Q: What does DFT (r2SCAN) give for Y2ScRhPd2Sn3 (space group Amm2)?
A: The energy above the convex hull is 12 meV atom⁻¹, the cohesive energy (E$_{coh}$) is 4.92 eV/atom, the density of states at the Fermi energy is 0.38 per eV per atom, the Sommerfeld constant without mass enhancement is 7.92 mJ/(mol K²), the volumetric mass density is 7.98 g cm⁻³ and the spin-orbit-corrected formation energy per atom is -0.956 eV/atom.

Task: estimate the DFT (r2SCAN) result for Hf$_2$Mn$_3$Ir (space group R$\bar{3}$m).
Answer: energy above the convex hull 0.0 meV atom⁻¹, cohesive energy (E$_{coh}$) 5.41 eV/atom, density of states at the Fermi energy 0.72 per eV per atom, Sommerfeld constant without mass enhancement 10.26 mJ/(mol K²), volumetric mass density 12.4 g cm⁻³ and spin-orbit-corrected formation energy per atom -0.500 eV/atom

Task: estimate the DFT (r2SCAN) result for HfNi$_6$Sn (space group P4/mmm).
Answer: energy above the convex hull 8 meV atom⁻¹, cohesive energy (E$_{coh}$) 5.00 eV/atom, density of states at the Fermi energy 0.24 per eV per atom, Sommerfeld constant without mass enhancement 4.48 mJ/(mol K²), volumetric mass density 10.73 g cm⁻³ and spin-orbit-corrected formation energy per atom -0.312 eV/atom

Task: estimate the DFT (r2SCAN) result for La6YAg5 (space group Cmmm).
Answer: energy above the convex hull 70 meV atom⁻¹, cohesive energy (E$_{coh}$) 3.67 eV/atom, density of states at the Fermi energy 0.78 per eV per atom, Sommerfeld constant without mass enhancement 22.2 mJ/(mol K²) and volumetric mass density 7.04 g cm⁻³

Task: estimate the DFT (r2SCAN) result for Ti3Ni2Pd (space group P4/mmm).
Answer: energy above the convex hull 51 meV atom⁻¹, cohesive energy (E$_{coh}$) 4.98 eV/atom, density of states at the Fermi energy 0.79 per eV per atom, Sommerfeld constant without mass enhancement 11.16 mJ/(mol K²) and volumetric mass density 7.17 g cm⁻³

Q: What does r2SCAN+U+rVV10 give for PuTiI$_4$ (space group C2/m)?
A: The energy above the convex hull is 53 meV atom⁻¹, the density of states at the Fermi energy is 0.41 per eV per atom, the Sommerfeld constant without mass enhancement is 5.76 mJ/(mol K²), the volumetric mass density is 5.87 g cm⁻³ and the spin-orbit-corrected formation energy per atom is -1.119 eV/atom.

Q: What does DFT (r2SCAN) give for BaBiTeO6 (space group P312)?
A: The energy above the convex hull is 61 meV atom⁻¹, the cohesive energy (E$_{coh}$) is 4.24 eV/atom, the density of states at the Fermi energy is 0.20 per eV per atom, the Sommerfeld constant without mass enhancement is 4.32 mJ/(mol K²), the volumetric mass density is 6.13 g cm⁻³ and the spin-orbit-corrected formation energy per atom is -1.549 eV/atom.

Task: estimate the DFT (r2SCAN) result for Sr$_2$AuGe (space group P4/mmm).
Answer: energy above the convex hull 106 meV atom⁻¹, cohesive energy (E$_{coh}$) 3.39 eV/atom, density of states at the Fermi energy 0.47 per eV per atom, Sommerfeld constant without mass enhancement 4.40 mJ/(mol K²), volumetric mass density 6.61 g cm⁻³ and spin-orbit-corrected formation energy per atom -0.654 eV/atom

Task: estimate the DFT (r2SCAN) result for Zr2Ti3S2 (space group C2/m).
Answer: energy above the convex hull 67 meV atom⁻¹, cohesive energy (E$_{coh}$) 5.51 eV/atom, density of states at the Fermi energy 0.55 per eV per atom, Sommerfeld constant without mass enhancement 9.10 mJ/(mol K²) and volumetric mass density 5.64 g cm⁻³

Task: estimate the DFT (r2SCAN) result for La$_3$Pt$_8$Ge$_3$ (space group C2/m).
Answer: energy above the convex hull 44 meV atom⁻¹, cohesive energy (E$_{coh}$) 5.92 eV/atom, density of states at the Fermi energy 0.40 per eV per atom, Sommerfeld constant without mass enhancement 13.2 mJ/(mol K²), volumetric mass density 13.34 g cm⁻³ and spin-orbit-corrected formation energy per atom -0.962 eV/atom

Q: What does DFT (r2SCAN) give for Ca$_2$NiRh$_3$Sn$_4$ (space group P$\bar{4}$m2)?
A: The energy above the convex hull is 51 meV atom⁻¹, the cohesive energy (E$_{coh}$) is 4.38 eV/atom, the density of states at the Fermi energy is 0.68 per eV per atom, the Sommerfeld constant without mass enhancement is 16.1 mJ/(mol K²), the volumetric mass density is 7.25 g cm⁻³ and the spin-orbit-corrected formation energy per atom is -0.559 eV/atom.

Task: estimate the DFT (r2SCAN) result for Cu$_4$AuZn (space group P6/mmm).
Answer: energy above the convex hull 54 meV atom⁻¹, cohesive energy (E$_{coh}$) 3.44 eV/atom, density of states at the Fermi energy 0.28 per eV per atom, Sommerfeld constant without mass enhancement 4.02 mJ/(mol K²), volumetric mass density 11.06 g cm⁻³ and spin-orbit-corrected formation energy per atom -0.037 eV/atom

Task: estimate the r2SCAN+rVV10 result for In$_2$Zr$_3$Te$_6$ (space group C2/m).
Answer: energy above the convex hull 54 meV atom⁻¹, cohesive energy (E$_{coh}$) 4.29 eV/atom, density of states at the Fermi energy 0.45 per eV per atom, Sommerfeld constant without mass enhancement 11.7 mJ/(mol K²), volumetric mass density 6.23 g cm⁻³ and spin-orbit-corrected formation energy per atom -0.804 eV/atom

Q: What does DFT (r2SCAN) give for CePt$_2$AlSi (space group P4/nmm)?
A: The energy above the convex hull is 0.0 meV atom⁻¹, the cohesive energy (E$_{coh}$) is 5.91 eV/atom, the density of states at the Fermi energy is 0.66 per eV per atom, the Sommerfeld constant without mass enhancement is 7.80 mJ/(mol K²), the volumetric mass density is 10.57 g cm⁻³ and the spin-orbit-corrected formation energy per atom is -1.183 eV/atom.

Q: What does DFT (r2SCAN) give for Zr$_3$Ir$_2$AuZn$_3$ (space group P$\bar{6}$2m)?
A: The energy above the convex hull is 12 meV atom⁻¹, the cohesive energy (E$_{coh}$) is 5.06 eV/atom, the density of states at the Fermi energy is 0.51 per eV per atom, the Sommerfeld constant without mass enhancement is 10.89 mJ/(mol K²), the volumetric mass density is 11.22 g cm⁻³ and the spin-orbit-corrected formation energy per atom is -0.715 eV/atom.

Q: What does DFT (r2SCAN) give for Zr$_4$Ti$_2$In$_3$N$_3$ (space group C2/c)?
A: The energy above the convex hull is 24 meV atom⁻¹, the cohesive energy (E$_{coh}$) is 5.67 eV/atom, the density of states at the Fermi energy is 0.44 per eV per atom, the Sommerfeld constant without mass enhancement is 12.5 mJ/(mol K²) and the volumetric mass density is 7.14 g cm⁻³.

Task: estimate the r2SCAN+U+rVV10 result for Rb$_2$Cu$_2$Cl$_5$ (space group Ima2).
Answer: energy above the convex hull 18 meV atom⁻¹, density of states at the Fermi energy 0.26 per eV per atom, Sommerfeld constant without mass enhancement 5.58 mJ/(mol K²) and volumetric mass density 3.37 g cm⁻³

Q: What does DFT (r2SCAN) give for MgIrP (space group Pnma)?
A: The energy above the convex hull is 22 meV atom⁻¹, the cohesive energy (E$_{coh}$) is 4.77 eV/atom, the density of states at the Fermi energy is 0.26 per eV per atom, the Sommerfeld constant without mass enhancement is 1.80 mJ/(mol K²), the volumetric mass density is 9.26 g cm⁻³ and the spin-orbit-corrected formation energy per atom is -0.681 eV/atom.

Task: estimate the DFT (r2SCAN) result for La$_6$Fe$_{13}$Sn (space group I4/mcm).
Answer: energy above the convex hull 29 meV atom⁻¹, cohesive energy (E$_{coh}$) 4.46 eV/atom, density of states at the Fermi energy 0.78 per eV per atom, Sommerfeld constant without mass enhancement 36.6 mJ/(mol K²), volumetric mass density 6.88 g cm⁻³ and spin-orbit-corrected formation energy per atom -0.083 eV/atom

Q: What does DFT (r2SCAN) give for Sr3RhSn3 (space group C2/m)?
A: The energy above the convex hull is 29 meV atom⁻¹, the cohesive energy (E$_{coh}$) is 3.67 eV/atom, the density of states at the Fermi energy is 0.52 per eV per atom, the Sommerfeld constant without mass enhancement is 8.61 mJ/(mol K²), the volumetric mass density is 5.64 g cm⁻³ and the spin-orbit-corrected formation energy per atom is -0.727 eV/atom.

Q: What does DFT (r2SCAN) give for Ti$_5$Co$_4$In (space group P4/mmm)?
A: The energy above the convex hull is 28 meV atom⁻¹, the cohesive energy (E$_{coh}$) is 4.82 eV/atom, the density of states at the Fermi energy is 0.56 per eV per atom, the Sommerfeld constant without mass enhancement is 13.3 mJ/(mol K²) and the volumetric mass density is 6.75 g cm⁻³.

Q: What does DFT (r2SCAN) give for Pd$_3$Ag$_4$Au$_2$ (space group C2/m)?
A: The energy above the convex hull is 8 meV atom⁻¹, the cohesive energy (E$_{coh}$) is 3.51 eV/atom, the density of states at the Fermi energy is 0.24 per eV per atom, the Sommerfeld constant without mass enhancement is 5.13 mJ/(mol K²), the volumetric mass density is 12.83 g cm⁻³ and the spin-orbit-corrected formation energy per atom is -0.104 eV/atom.

Q: What does DFT (r2SCAN) give for SrMgIrZn$_2$ (space group P4/mmm)?
A: The energy above the convex hull is 67 meV atom⁻¹, the cohesive energy (E$_{coh}$) is 3.01 eV/atom, the density of states at the Fermi energy is 0.37 per eV per atom, the Sommerfeld constant without mass enhancement is 4.40 mJ/(mol K²), the volumetric mass density is 6.24 g cm⁻³ and the spin-orbit-corrected formation energy per atom is -0.293 eV/atom.

Task: estimate the DFT (r2SCAN) result for Sc$_2$MgIr$_4$In (space group P4/mmm).
Answer: energy above the convex hull 1 meV atom⁻¹, cohesive energy (E$_{coh}$) 5.84 eV/atom, density of states at the Fermi energy 0.32 per eV per atom, Sommerfeld constant without mass enhancement 5.92 mJ/(mol K²), volumetric mass density 12.86 g cm⁻³ and spin-orbit-corrected formation energy per atom -0.732 eV/atom